First-principles data

formula  space group  system  functional  remark  result
Ge₅C₂F₂  P1, No. 1  -  r²SCAN+rVV10  -  volume per atom 18.0 A^3/atom
Cu₂AuAl  Pmmn, No. 59  -  r2SCAN  -  DOS(E_F) (with SOC) 0.27 per eV per atom
SrPt₅Al₂  Immm, No. 71  -  r2SCAN  -  elastic constant C44 47.2 GPa; elastic constant C55 90.9 GPa; elastic constant C66 56.5 GPa
Fr2KInF6  Fm-3m  -  r2SCAN  -  m_e* 0.47 m_0
Cd₅O₄(OH)₂  P3̄m1, No. 164  -  r²SCAN+rVV10  -  valence-band separation E_v1 − E_v2 0.00 eV
MgCd₃Te₄  Cm, No. 8  Al atom occupying a Cd lattice site (site 2 of 3), 1/12 substitution  r2SCAN  -  unit-cell parameter a 16.98 Å; b-axis length 4.682 Å; c 7.944 Å; average distance from the dopant site to its 4 nearest neighbors 2.707 Å; change in cell volume per atom -0.245 %
amorphous aluminum boron oxide (Al₀.₇₁B₀.₂₉O₁.₅)  -  -  r2SCAN  a learned potential made the glass  ε_s 7.06
copper mercury iodide  P4̄2m, No. 111  -  r²SCAN+rVV10  -  compression modulus 26 GPa